ordered In0.5Al0.5O (space group R-3m); r2SCAN; shear elastic modulus 101 GPa; modulus of elasticity 253 GPa
calcium ruthenium oxide (Ca15RuO16) (space group Im-3m); r2SCAN; shear elastic modulus 82 GPa; modulus of elasticity 201 GPa